DFT results

- rhombohedral Al<sub>4</sub>Ga<sub>3</sub>P<sub>5</sub>As<sub>2</sub> (space group R3m): PW91 volume of the unit cell (hexagonal axes) 920.9 Å³, number of atoms in the cell 42
- RbNa2Bi (space group Fm-3m): DFT (r2SCAN) unit-cell volume (Z = 4) 513.8 Å³, volume per atom 32.11 Å³
- NiAg2Zn3 (space group P4/mmm): BEEF-vdW cell volume (Z = 1) 91.78 Å³, volume per atom 15.30 Å³
- Ga5N3As2 (space group C2): PET-MAD-S 1.6 (machine-learned potential) conventional cell volume (Z = 2) 303.1 Å³